titanium beryllide (TiBe12) (space group I4/mmm) by the RPA on formation and cohesion (on r²SCAN's orbitals) → atomisation energy per atom within the random phase approximation (RPA) 3.44 eV per atom
Y2Rh2Au (space group Cmmm) by the RPA on formation and cohesion (on r²SCAN's orbitals) → atomisation energy per atom within the random phase approximation (RPA) 5.35 eV per atom, RPA energy of formation ΔE_f -0.727 eV per atom